Simulation summary

r²SCAN+rVV10 predicts that Sn3GeS4 in Pm (at 600 K) has a lattice thermal conductivity κL of 1.1 W/m-K, a lattice contribution to thermal conductivity in the isotopically pure limit of 1.2 W/m-K, a lattice thermal conductivity at a grain size of 100 nm of 0.99 W/m-K, a thermal diffusivity α (lattice only) of 0.66 mm²/s, an isochoric volumetric heat capacity of 1.73 MJ/(m³ K) and a heat-capacity-weighted relative anharmonic linewidth (% of phonon frequency) of 4.9. r²SCAN+U predicts that orthorhombic Fe1 La2 O7 Sb1 in Imma (calculated at 600 K) has a κ_lat (a axis) of 1.5 W/m-K, a b-axis lattice thermal conductivity of 1.9 W/m-K and a lattice thermal conductivity along [001] of 1.7 W/m-K. r²SCAN predicts that rhombohedral In3 Na4 O8 Tl1 in R3̄m (calculated at 600 K) has a lattice thermal conductivity κL of 2.9 W/m-K, a lattice contribution to thermal conductivity in the isotopically pure limit of 2.9 W/m-K, a lattice thermal conductivity at a grain size of 100 nm of 2.4 W/m-K, a thermal diffusivity α (lattice only) of 0.94 mm²/s, an isochoric volumetric heat capacity of 3.13 MJ/(m³ K) and a heat-capacity-weighted relative anharmonic linewidth (% of phonon frequency) of 6.6. r²SCAN predicts that trigonal Co3 Fe2 Ge1 in P3̄m1 (calculated at 600 K) (remark: metallic, and in good metals electrons carry most of the heat; the lattice part leaves out scattering by electrons, so may be too high) has a lattice thermal conductivity κL of 14 W/m-K, a lattice contribution to thermal conductivity in the isotopically pure limit of 14 W/m-K, a lattice thermal conductivity at a grain size of 100 nm of 12 W/m-K, a thermal diffusivity α (lattice only) of 4.0 mm²/s, an isochoric volumetric heat capacity of 3.49 MJ/(m³ K) and a heat-capacity-weighted relative anharmonic linewidth (% of phonon frequency) of 0.82. r²SCAN+U predicts that monoclinic Cu1 Fe4 Ni1 O8 in C2/m (calculated at 300 K) has a lattice thermal conductivity κL of 21 W/m-K, a lattice contribution to thermal conductivity in the isotopically pure limit of 21 W/m-K, a lattice thermal conductivity at a grain size of 100 nm of 9.5 W/m-K, a thermal diffusivity α (lattice only) of 6.7 mm²/s, an isochoric volumetric heat capacity of 3.06 MJ/(m³ K) and a heat-capacity-weighted relative anharmonic linewidth (% of phonon frequency) of 1.4. r²SCAN gives MgGa2GeN4 in I-42m (at 600 K) a lattice thermal conductivity κL of 38 W/m-K, a lattice contribution to thermal conductivity in the isotopically pure limit of 39 W/m-K, a lattice thermal conductivity at a grain size of 100 nm of 17 W/m-K, a thermal diffusivity α (lattice only) of 12 mm²/s, an isochoric volumetric heat capacity of 3.23 MJ/(m³ K) and a heat-capacity-weighted relative anharmonic linewidth (% of phonon frequency) of 0.97. r²SCAN predicts that monoclinic As1 Cu2 P3 Si2 in C2 (calculated at 300 K) (remark: metallic, and in good metals electrons carry most of the heat; the lattice part leaves out scattering by electrons, so may be too high) has a lattice thermal conductivity κL of 11 W/m-K, a lattice contribution to thermal conductivity in the isotopically pure limit of 11 W/m-K, a lattice thermal conductivity at a grain size of 100 nm of 5.3 W/m-K, a thermal diffusivity α (lattice only) of 5.5 mm²/s, an isochoric volumetric heat capacity of 1.96 MJ/(m³ K) and a heat-capacity-weighted relative anharmonic linewidth (% of phonon frequency) of 0.99. r²SCAN predicts that orthorhombic Fe3 O3 S2 Sr2 in Pbam (calculated at 300 K) has a κ_lat (a axis) of 1.3 W/m-K, a b-axis lattice thermal conductivity of 1.2 W/m-K and a lattice thermal conductivity along [001] of 2.2 W/m-K. r²SCAN+U predicts that triclinic Fe1 Ge1 La2 O6 in P1̄ (calculated at 300 K) has a κ_lat (a axis) of 2.6 W/m-K, a b-axis lattice thermal conductivity of 2.5 W/m-K and a lattice thermal conductivity along [001] of 2.3 W/m-K. r²SCAN+rVV10 predicts that tetragonal Ca2 Sb1 in I4/mmm (calculated at 600 K) has a κ_lat (a axis) of 2.0 W/m-K, a b-axis lattice thermal conductivity of 2.0 W/m-K and a lattice thermal conductivity along [001] of 1.5 W/m-K. r²SCAN gives hexagonal Al1 La3 Mn1 S7 in P6₃ (calculated at 600 K) a lattice thermal conductivity κL of 1.0 W/m-K, a lattice contribution to thermal conductivity in the isotopically pure limit of 1.0 W/m-K, a lattice thermal conductivity at a grain size of 100 nm of 0.85 W/m-K, a thermal diffusivity α (lattice only) of 0.58 mm²/s, an isochoric volumetric heat capacity of 1.76 MJ/(m³ K) and a heat-capacity-weighted relative anharmonic linewidth (% of phonon frequency) of 5.4. r²SCAN+U gives orthorhombic H1 Mn1 Ni1 O3 in Cmc2₁ (calculated at 600 K) a κ_lat (a axis) of 16 W/m-K, a b-axis lattice thermal conductivity of 5.5 W/m-K and a lattice thermal conductivity along [001] of 6.1 W/m-K. r²SCAN+rVV10 gives orthorhombic Au2 O7 Se2 in Pba2 (calculated at 300 K) a κ_lat (a axis) of 4.5 W/m-K, a b-axis lattice thermal conductivity of 3.8 W/m-K and a lattice thermal conductivity along [001] of 1.3 W/m-K. r²SCAN predicts that α-disodium disulfide in P6̄2m (calculated at 300 K) has a lattice thermal conductivity κL of 1.9 W/m-K, a lattice contribution to thermal conductivity in the isotopically pure limit of 1.9 W/m-K, a lattice thermal conductivity at a grain size of 100 nm of 1.6 W/m-K, a thermal diffusivity α (lattice only) of 1.1 mm²/s, an isochoric volumetric heat capacity of 1.73 MJ/(m³ K) and a heat-capacity-weighted relative anharmonic linewidth (% of phonon frequency) of 6.1. r²SCAN gives monoclinic C1 O8 Rb3 V1 in Cm (calculated at 300 K) a lattice thermal conductivity κL of 0.79 W/m-K, a lattice contribution to thermal conductivity in the isotopically pure limit of 0.79 W/m-K, a lattice thermal conductivity at a grain size of 100 nm of 0.69 W/m-K, a thermal diffusivity α (lattice only) of 0.43 mm²/s and an isochoric volumetric heat capacity of 1.84 MJ/(m³ K). r²SCAN+rVV10 predicts that cubic Ir2 Te4 Zn1 in Fd3̄m (calculated at 300 K) has a lattice thermal conductivity κL of 13 W/m-K, a lattice contribution to thermal conductivity in the isotopically pure limit of 14 W/m-K, a lattice thermal conductivity at a grain size of 100 nm of 5.1 W/m-K, a thermal diffusivity α (lattice only) of 8.3 mm²/s, an isochoric volumetric heat capacity of 1.58 MJ/(m³ K) and a heat-capacity-weighted relative anharmonic linewidth (% of phonon frequency) of 0.43. r²SCAN gives hexagonal O8 Sn3 Zn2 in P6₃mc (calculated at 600 K) a lattice thermal conductivity κL of 3.8 W/m-K, a lattice contribution to thermal conductivity in the isotopically pure limit of 3.8 W/m-K, a lattice thermal conductivity at a grain size of 100 nm of 3.0 W/m-K, a thermal diffusivity α (lattice only) of 1.2 mm²/s, an isochoric volumetric heat capacity of 3.18 MJ/(m³ K) and a heat-capacity-weighted relative anharmonic linewidth (% of phonon frequency) of 3.6. r²SCAN+rVV10 predicts that Cs2PbCl6 in Fm-3m (at 300 K) has a lattice thermal conductivity κL of 0.55 W/m-K, a lattice contribution to thermal conductivity in the isotopically pure limit of 0.56 W/m-K, a lattice thermal conductivity at a grain size of 100 nm of 0.48 W/m-K, a thermal diffusivity α (lattice only) of 0.43 mm²/s, an isochoric volumetric heat capacity of 1.29 MJ/(m³ K) and a heat-capacity-weighted relative anharmonic linewidth (% of phonon frequency) of 5.7. r²SCAN+rVV10 predicts that tetragonal As1 K1 Mg1 in P4/nmm (calculated at 300 K) has a κ_lat (a axis) of 6.3 W/m-K, a b-axis lattice thermal conductivity of 6.3 W/m-K and a lattice thermal conductivity along [001] of 2.2 W/m-K. r²SCAN+rVV10 gives trigonal Se1 Te1 W1 in P3̄m1 (calculated at 300 K) a lattice thermal conductivity κL of 25 W/m-K, a lattice contribution to thermal conductivity in the isotopically pure limit of 27 W/m-K, a lattice thermal conductivity at a grain size of 100 nm of 11 W/m-K, a thermal diffusivity α (lattice only) of 15 mm²/s, an isochoric volumetric heat capacity of 1.69 MJ/(m³ K) and a heat-capacity-weighted relative anharmonic linewidth (% of phonon frequency) of 0.27. r²SCAN predicts that rhombohedral Cu3 Mg2 O6 Sb1 in R3̄c (calculated at 600 K) has a κ_lat (a axis) of 5.9 W/m-K, a b-axis lattice thermal conductivity of 5.9 W/m-K and a lattice thermal conductivity along [001] of 7.5 W/m-K. r²SCAN predicts that orthorhombic Ca1 Rh2 Y1 Zn1 in Imm2 (calculated at 600 K) (remark: metallic, and in good metals electrons carry most of the heat; the lattice part leaves out scattering by electrons, so may be too high) has a lattice thermal conductivity κL of 1.6 W/m-K, a lattice contribution to thermal conductivity in the isotopically pure limit of 1.6 W/m-K, a lattice thermal conductivity at a grain size of 100 nm of 1.4 W/m-K, a thermal diffusivity α (lattice only) of 0.79 mm²/s, an isochoric volumetric heat capacity of 2.07 MJ/(m³ K) and a heat-capacity-weighted relative anharmonic linewidth (% of phonon frequency) of 3.5. r²SCAN gives orthorhombic Co1 Cu1 Pt1 S4 in Imma (calculated at 600 K) a κ_lat (a axis) of 9.0 W/m-K, a b-axis lattice thermal conductivity of 10 W/m-K and a lattice thermal conductivity along [001] of 8.4 W/m-K. r²SCAN predicts that CeMo6S8 in R-3 (at 300 K) (remark: metallic, and in good metals electrons carry most of the heat; the lattice part leaves out scattering by electrons, so may be too high) has a lattice thermal conductivity κL of 3.6 W/m-K, a lattice contribution to thermal conductivity in the isotopically pure limit of 3.6 W/m-K, a lattice thermal conductivity at a grain size of 100 nm of 2.3 W/m-K, a thermal diffusivity α (lattice only) of 1.8 mm²/s, an isochoric volumetric heat capacity of 1.96 MJ/(m³ K) and a heat-capacity-weighted relative anharmonic linewidth (% of phonon frequency) of 1.1.